BeAl2SiO6 [Pnma] was studied in r2SCAN meta-GGA, where its lattice thermal conductivity in its best direction at 300 K by the Boltzmann equation in r2SCAN equals 20.92 W/(m K).
Within LAK, CdSc$_2$S$_4$ [Fd$\bar{3}$m] is found to have a formation energy of -1.85 eV/atom.
Within r²SCAN+rVV10 with HSE06 band edges, a PbSe(111)/GaSe(0001) [P6$_3$/mmc] stack is found to have a valence offset (film less substrate) of 1.43 eV and a conduction offset (film less substrate) of -0.0528 eV.
VMoIr$_2$ [P4/mmm] was studied in r2SCAN meta-GGA, where its magnetic moment equals 0.00 μB/atom.
Within r2SCAN meta-GGA, Hf$_2$PdPt$_3$ [Pmc2$_1$] is found to have a nearest neighbours (Hf–Pt) of 2.76 Å and a nearest neighbours (Hf–Pd) of 2.79 Å.
Ca$_4$TiN$_4$ [P$\bar{1}$] was studied in PET-OMat-S (machine-learned potential) (remark: without LO-TO splitting), where its highest zone-center phonon equals 682 cm-1.
Within r2SCAN meta-GGA, hexagonal YInO$_3$ [P6$_3$cm] is found to have a mean electronic relative permittivity of 4.053, a long-wavelength refractive index (mean over directions) of 2.013 and a birefringence (extraordinary less ordinary index) of 0.028.
TaGaAs [P4/nmm] was studied in DFT-LDA, where its density of states within about 0.2 eV of the Fermi level equals 0.372 states/eV per atom.
Within r²SCAN+rVV10, Fr$_2$SnBi$_2$ [Ibam] is found to have a volume of 50.4 Å³/atom.
SrMg$_3$(P$_2$O$_7$)$_2$ [P2$_1$/c] (evaluated at temperature T = 300 K) was studied in r2SCAN meta-GGA, where its lattice thermal conductivity equals 3.5 W/(m K), its isotopically pure lattice thermal conductivity equals 3.5 W/(m K), its lattice thermal conductivity in 100 nm grains equals 2.6 W/(m K), its lattice thermal diffusivity equals 1.5 mm²/s, its isochoric heat capacity equals 2.33 MJ/(m³ K) and its heat capacity weighted anharmonic linewidth percent of frequency equals 1.6.
amorphous Si34N28C20H18 at 2.262 g/cm³ was studied in r²SCAN+rVV10 (remark: a learned potential made the glass), where its Young's modulus equals 150.424 GPa, its mean bond length equals 1.811 Å, its formation energy equals -0.403 eV/atom and its pressure equals -4.955 GPa.
A vacancy on the Ta sublattice ($\mathrm{V_{Ta}}$) in Li$_2$TaNbO$_6$ [R3] (at the allowed chemical potentials that minimize its formation energy) was studied in r²SCAN with HSE06 band edges, where its formation energy with Fermi level at valence band top (charge +3) equals 2.88 eV, its formation energy with Fermi level at valence band top (charge +2) equals 3.43 eV, its formation energy with Fermi level at valence band top (charge 0) equals 6.30 eV, its formation energy with Fermi level at valence band top (charge -1) equals 8.77 eV, its formation energy with Fermi level at valence band top (charge -2) equals 11.47 eV and its formation energy with Fermi level at valence band top (charge -3) equals 14.25 eV.
Fe$_2$ScI$_8$ [C2/m] was studied in r²SCAN+U+rVV10, where its nearest neighbours (Fe–I) equals 2.49 Å and its nearest neighbours (Sc–I) equals 2.80 Å.
Within r2SCAN meta-GGA, YCuAl [Pnma] is found to have a unscreened plasma energy of free electrons of 3.39 eV, a least unscreened plasma energy over polarisations of 2.81 eV, a lowest plasmon of 13.72 eV, a plasmonic quality −ε1/ε2 at 633 nm of 0.49, a sunlight absorbed by an opaque piece of 41 % and a daylight through a 10 nm film of 35 %.
Within r²SCAN with HSE06 band edges, a Cl-on-O substitution ($\mathrm{Cl_{O}}$) in Y$_2$Mo$_3$O$_{12}$ [Pba2] (Wyckoff 4c, x = 0.18, y = 0.37, z = 0.64) is found to have a zero phonon line (hole capture at charge 0) of 4.06 eV, a relaxation energy (hole capture at charge 0) of 1.22 eV, a mean phonon energy (hole capture at charge 0) of 74 meV, a classical barrier to nonradiative capture (hole capture at charge 0) of 1.66 eV, an emission peak if radiative (hole capture at charge 0) of 2.85 eV and an emission width at 300 K (hole capture at charge 0) of 0.75 eV.
Sr(AsF$_6$)$_2$ [I$\bar{4}$2d] was studied in r²SCAN shifted to the HSE06 gap, where its refractive index at long wavelengths equals 1.34, its electronic permittivity equals 1.80, its refractive index at 589 nm equals 1.35, its birefringence at long wavelengths equals 0.008, its birefringence at 589 nm equals 0.008 and its Abbe number equals 100.